According to r2SCAN+rVV10, LaIn2Bi3 in Cmmm has a g(EF) of 0.38 per eV per atom.
According to DFT (r2SCAN), Zr₂FePt₉ in No. 123 has a g(EF) of 0.35 per eV per atom.
At the DFT (r2SCAN) level, SrRhPdGa₂ in No. 119 shows a g(EF) of 0.38 per eV per atom.
According to DFT (r2SCAN), W₅Mo₆Cr in No. 71 has a g(EF) of 0.53 per eV per atom.
According to DFT (r2SCAN), MgAgGa2 in C2/c has a g(EF) of 0.30 per eV per atom.
At the DFT (r2SCAN) level, ordered RhIn₀.₅Ga₀.₅ in No. 123 shows a g(EF) of 0.33 per eV per atom.
At the DFT (r2SCAN) level, La₃Pd₄Sn₆ in No. 62 shows a g(EF) of 0.41 per eV per atom.
At the DFT (r2SCAN) level, Zr₄Co₂N in No. 227 shows a g(EF) of 0.52 per eV per atom.
According to DFT (r2SCAN), PdZn₂ in No. 35 has a g(EF) of 0.17 per eV per atom.
According to DFT (r2SCAN), CaLaNi₄In₂ in No. 25 has a g(EF) of 0.71 per eV per atom.
According to DFT (r2SCAN), MgTaN₂ in No. 123 has a g(EF) of 0.17 per eV per atom.
At the DFT (r2SCAN) level, Ba₂Au₃Ga₄Ge in No. 115 shows a g(EF) of 0.50 per eV per atom.